DFT results

- tetragonal AlPt₆Ta (P4/mmm): r²SCAN-L volume of the conventional unit cell (Z = 1) 124.3 Å³
- Hf2TaC3 (P-3m1): DFT-LDA unit cell volume (Z = 1) 69.22 Å³
- hexagonal BaOSeZn (P6₃mc): SCAN+rVV10 unit cell volume 181.0 Å³, number of formula units Z 2
- orthorhombic Mg₃STe₂ (Imm2): DFT (r2SCAN) cell volume (Z = 2) 354.2 Å³
- cubic tripotassium bismuthide: DFT (PBEsol) unit cell volume 624.3 Å³, number of formula units Z 4
- monoclinic tetrahydroxydiborane (P2₁/c): DFT (r2SCAN) cell volume 358.4 Å³, number of atoms in the cell 40
- tetragonal O₆Sc₂Sr₃ (I4/mmm): vdW-DF3-opt1 unit cell volume (Z = 2) 325.3 Å³
- orthorhombic CdCu₄O₆Pb (Pmm2): SevenNet-0 (machine-learned potential) unit-cell volume (12 atoms) 162.3 Å³